r2SCAN+D3(BJ) gives Cu2 S4 V1 (P4̄2m, #111) (+2.4% biaxial strain in the (001) plane, other dimensions held) a lowest optical phonon at the zone centre (negative if imaginary) of 83.36 cm⁻¹.

DFT (PBEsol) gives Cu2 O5 Sc2 Se2 Sr3 (I4/mmm, #139) a lowest optical phonon at the zone centre (negative if imaginary) of -27.48 cm⁻¹, a mean electronic relative permittivity of 6.138 and a long-wavelength refractive index (mean over directions) of 2.478.

DFT (PBEsol) gives Li2Ag2SeTe (P-6m2) a lowest optical phonon at the zone centre (negative if imaginary) of -80.34 cm⁻¹.

PET-OMAD-S (machine-learned potential) predicts that Al2 Ba1 H2 (P3̄m1, #164) has a lowest optical phonon at the zone centre (negative if imaginary) of 129.5 cm⁻¹.